DFT results

MgZnGaAl2 [#107] by r2SCAN+SOC → cell volume V (10 atoms) 179.7 Å³, volume per atom 17.97 Å³
VMn4Fe3Al3 [#63] by DFT (r2SCAN) → unit-cell volume 558.4 Å³, number of formula units Z 4
Ba2LaV3O11 [#14] by DFT (r2SCAN) → volume of the conventional unit cell (Z = 4) 1071 Å³
NaLiTa2O6 [#65] by MACE-MPA-0+D3(BJ) (machine-learned potential) → cell volume V 234.6 Å³, number of formula units Z 2
In2AlGaAs2Sb2 [#6] by PET-OMAD-S (machine-learned potential) → unit cell volume 226.9 Å³, number of atoms in the cell 8
KNaLiVSe4 [#82] by SevenNet-l3i5 (machine-learned potential) → cell volume 448.7 Å³, number of formula units Z 2, volume per atom 28.04 Å³
CsPt2Sn [Pmmn] by DFT (r2SCAN) → volume of the conventional unit cell 240.2 Å³, number of atoms in the cell 8
V3W3RhGa [#146] by DFT (r2SCAN) → unit cell volume (hexagonal axes, 24 atoms) 346.6 Å³, volume per atom 14.44 Å³
NaGeP [#186] by PET-OMAD-S (machine-learned potential) → volume of the conventional unit cell (6 atoms) 128.1 Å³
AlB2-type titanium diboride [#191] by DFT (PBE) → unit cell volume (3 atoms) 25.65 Å³
Ta4CPS [R-3m] by r2SCAN+rVV10 → unit-cell volume (hexagonal axes) 656.0 Å³, number of atoms in the cell 42
Ti5Te4 [I4/m] by r2SCAN+rVV10 → conventional cell volume 392.6 Å³, number of formula units Z 2
Hf2ZrSe6 [#164] by PBE+D3(BJ) → unit-cell volume (9 atoms) 218.3 Å³
SrY2BiSe6 [P63/mcm] by DFT (r2SCAN) → conventional cell volume 650.2 Å³, number of atoms in the cell 20
Nd2NiO4 [#139] by DFT (PBEsol) → volume of the unit cell (Z = 2) 174.0 Å³
yttrium niobate [#13] by r2SCAN+D3(BJ)-ATM → conventional cell volume 145.6 Å³, number of formula units Z 2
Mn2Co2HfZrSi4 [#21] by DFT (r2SCAN) → unit cell volume 272.3 Å³, number of formula units Z 2, volume per atom 13.62 Å³
cesium copper trichloride [#194] by PET-OMat-S (machine-learned potential) → conventional cell volume (10 atoms) 279.5 Å³
WSiC2 [R3m] by PET-OMat-S (machine-learned potential) → unit-cell volume (hexagonal axes, Z = 3) 140.5 Å³
Ga2AlNSb2 [Imm2] by DFT (r2SCAN) → cell volume V (12 atoms) 254.6 Å³, volume per atom 21.22 Å³
Cs2MgNp2Se6 [#12] by r2SCAN+rVV10 → cell volume V (Z = 2) 742.7 Å³
Sc2InGaN4 [#6] by DFT (PBEsol) → unit cell volume 109.3 Å³, number of formula units Z 1
RbSc2B2O2 [P-3m1] by DFT (r2SCAN) → cell volume V 88.83 Å³, number of formula units Z 1
ordered Hf0.5Zr0.5S2 [#15] by HSE06+D3 → cell volume V 551.2 Å³, number of atoms in the cell 24